Task: estimate the DFT-PBEsol result for Au₃Pd₂ [I4/mmm].
Answer: unit cell volume 159.5 Å³, number of atoms in the cell 10 and volume per atom 15.95 Å³

Q: What does PET-OMat-S (machine-learned potential) give for Zr₃Fe₂Cu [P4/mmm]?
A: The cell volume (Z = 1) is 98.66 Å³ and the volume per atom is 16.44 Å³.

Q: What does DFT (r2SCAN) give for KAuBr4 [P21/c]?
A: The unit cell volume is 395.6 Å³ and the number of atoms in the cell is 12.

Q: What does DFT (LDA) give for NbIr2Co [P4/mmm]?
A: The unit cell volume (Z = 1) is 53.82 Å³.

Q: What does N12 give for Ba2Ag2S2Se [C2/m]?
A: The unit cell volume is 392.5 Å³ and the number of atoms in the cell is 14.

Q: What does SevenNet-0 (machine-learned potential) give for CsLaTiNbO6 [F-43m]?
A: The volume of the conventional unit cell (Z = 4) is 538.2 Å³.

Q: What does DFT-PBEsol give for Na₂ZnSiS₄ [Pc]?
A: The cell volume V (Z = 2) is 351.7 Å³.

Task: estimate the DFT (r2SCAN) result for ordered Hf₀.₅Zr₀.₅O₂ [Cmmm].
Answer: volume of the conventional unit cell 151.7 Å³ and number of atoms in the cell 12

Q: What does DFT (r2SCAN) give for Nb₅VRu₂ [I4/mmm]?
A: The unit cell volume is 258.7 Å³, the number of formula units Z is 2 and the volume per atom is 16.17 Å³.

Task: estimate the DFT (r2SCAN) result for AgLiCdSiS₄ [I4̄].
Answer: unit-cell volume 341.0 Å³, number of formula units Z 2 and volume per atom 21.31 Å³

Task: estimate the hybrid DFT (HSE06) result for ZnS [P3m1].
Answer: unit cell volume (16 atoms) 319.5 Å³

Task: estimate the rev-vdW-DF2 result for SbAs3Se8 [Cm].
Answer: cell volume V (24 atoms) 605.4 Å³ and volume per atom 25.23 Å³

Task: estimate the DFT (LDA) result for Pd₃Pt₃Si₂ [Pmmm].
Answer: unit cell volume 111.3 Å³ and number of atoms in the cell 8

Q: What does MACE-MPA-0 (machine-learned potential) give for CoNiCu [Imm2]?
A: The volume of the unit cell (6 atoms) is 67.59 Å³.

Q: What does PET-MAD-S 1.6 (machine-learned potential) give for TlPbClI₂ [P4/mmm]?
A: The unit-cell volume is 220.4 Å³, the number of atoms in the cell is 5 and the volume per atom is 44.09 Å³.

Q: What does DFT-PBEsol give for RbPrCdSe₃ [Cmcm]?
A: The volume of the unit cell (Z = 4) is 731.6 Å³ and the volume per atom is 30.48 Å³.

Q: What does r2SCAN+rVV10 give for CoWTe₄ [P2₁/m]?
A: The conventional cell volume (12 atoms) is 298.3 Å³.

Task: estimate the hybrid DFT (HSE06) result for SrMgAsH [P3m1].
Answer: unit cell volume (Z = 1) 81.24 Å³

Task: estimate the hybrid DFT (HSE06) result for K2AuCoO4 [Amm2].
Answer: cell volume (16 atoms) 300.7 Å³

Q: What does DFT (r2SCAN) give for Zn₃STe₂ [Imm2]?
A: The cell volume V is 303.4 Å³ and the number of atoms in the cell is 12.

Task: estimate the DFT (LDA) result for InGaN₂ [Pmn2₁].
Answer: cell volume 103.7 Å³ and number of formula units Z 2

Q: What does PET-MAD-S 1.6+D3(BJ) (machine-learned potential) give for In₃Ga₂Sb₅ [Cm]?
A: The cell volume V is 638.0 Å³ and the number of formula units Z is 2.

Q: What does DFT (r2SCAN) give for URhSi [P-62m]?
A: The conventional cell volume (9 atoms) is 160.1 Å³.

Q: What does HSE06+D3 give for K₄Ge(P₂S₆)₂ [C2/c]?
A: The unit cell volume (84 atoms) is 2035 Å³.